Simulation summary

At the AMSET without the carriers' screening of phonons (r2SCAN's bands fitted to HSE06's, with spin-orbit coupling) level, Cs2PtS2 in Immm shows a share of polar phonons in the pure crystal's scattering of electrons at 600 K of 90 %, a ratio of the best axis's peak power factor with electrons at 600 K by AMSET to the worst axis's at that doping of 8.9, a peak power factor with electrons at 600 K by AMSET along the best axis of 22.7 μW/(cm K²), a conductivity with 10¹⁹ electrons per cm³ at 600 K by AMSET of 3 S/cm and a mobility with 10¹⁹ electrons per cm³ at 600 K by AMSET of 2 cm²/(V s).

According to SevenNet-0 (machine-learned potential), Fe3Cd2Si in #166 has a lowest optical phonon at the zone centre (negative if imaginary) of 94.32 cm⁻¹.

At the r2SCAN+rVV10 level, In2CeCs2As4 in #12 shows an electron effective mass of 29.00 electron masses.

At the r2SCAN+U level, FeNa2H2F8 in #12 shows a mean Bader basin volume (Na) of 8.1 Å³, a mean Bader basin volume (Fe) of 6.3 Å³, a mean Bader basin volume (H) of 0.9 Å³ and a mean Bader basin volume (F) of 14.6 Å³.

At the HSE06 level, YLaO2Te in #107 shows a computed band gap of 2.25 eV.

At the PET-MAD-S 1.6 (machine-learned potential) level, Ta2Al3Pb in Fmmm shows a shear modulus (Hill average) of 44.69 GPa, a Young's modulus (Hill average) of 115.3 GPa, a Poisson's ratio (Hill average) of 0.290, a longitudinal speed of sound in a polycrystal of 4.301 km/s, a transverse speed of sound in a polycrystal of 2.337 km/s and an elastic Debye temperature of 277.1 K.

According to r2SCAN, Sn3InIr2Ca2 in #8 has a plasma frequency of 4.29 eV, a rms Fermi velocity of 6.35 ×10⁵ m/s, a resistivity times mean free path of 17.7 ×10⁻¹⁶ Ω m², a lowest plasma frequency of 3.58 eV, a highest plasma frequency of 5.06 eV and a resistivity times mean free path along best axis of 13.2 ×10⁻¹⁶ Ω m².

At the r2SCAN level, Hf2Se3 in #11 shows a reflectance (450 nm) of 28 %, a reflectance (550 nm) of 21 %, a reflectance (633 nm) of 26 % and a reflectance (650 nm) of 31 %.